First-principles data

YLaBC$_2$ (I4mm) was studied in r2SCAN+SOC, where its unit cell volume (Z = 2) equals 159.4 Å³ and its volume per atom equals 15.94 Å³. Co$_4$YGe$_2$ (P4$_2$/mnm) was studied in r2SCAN, where its unit cell volume equals 198.0 Å³, its number of formula units Z equals 2 and its volume per atom equals 14.14 Å³. Within MACE-MPA-0 (machine-learned potential), Ni$_5$Co$_3$ (I-4m2) is found to have a unit cell volume (16 atoms) of 175.4 Å³. Within vdW-DF2, AlB2-type YB2 (P6/mmm) is found to have a unit cell volume (3 atoms) of 37.89 Å³. Within r2SCAN, NiAg$_2$Ba$_2$O$_2$Se$_2$ (I4/mmm) is found to have a unit cell volume of 356.6 Å³ and a number of atoms in the cell of 18. Within r2SCAN+rVV10, TiLa$_2$Te$_4$Se (Pnma) is found to have a unit cell volume of 902.7 Å³ and a number of formula units Z of 4. Within PBE, WCs$_4$SO$_6$ (P3) is found to have a unit cell volume (12 atoms) of 335.1 Å³. Within PBE, HgCd2SSe2 (Imm2) is found to have a unit cell volume (12 atoms) of 346.2 Å³.